Computed values

Within DFT-r2SCAN, tetragonal intermetallic Ti$_4$VGa$_3$ (space group I4/mcm) is found to have a log moment slope with log volume of 1.55 and a hydrostatic bulk modulus of 126 GPa.

tetragonal intermetallic Y$_5$RhIr$_4$ (space group P4/mmm) was studied in DFT-r2SCAN, where its log moment slope with log volume equals 3.70 and its hydrostatic bulk modulus equals 133 GPa.

La10Sn3As3 (space group P-62m) was studied in DFT-r2SCAN, where its log moment slope with log volume equals 7.46 and its hydrostatic bulk modulus equals 54.3 GPa.

Within DFT-r2SCAN, monoclinic intermetallic Y$_3$AuAl$_3$ (space group C2/m) is found to have a log moment slope with log volume of -1.10 and a hydrostatic bulk modulus of 77.2 GPa.